Calculated properties

r2SCAN predicts that orthorhombic Y₃Cu₄Si₄ (Immm, orthorhombic) has an elastic tensor component C11 of 224 GPa, an elastic tensor component C12 of 73.3 GPa, an elastic tensor component C13 of 55.2 GPa, an elastic tensor component C22 of 207 GPa, an elastic tensor component C23 of 51.6 GPa and an elastic tensor component C33 of 233 GPa.
r2SCAN predicts that tetragonal Co₂TiAl (P4/mmm, tetragonal) has a lowest Γ-point phonon frequency excluding acoustic modes (imaginary reported as negative) of 198.3 cm^-1.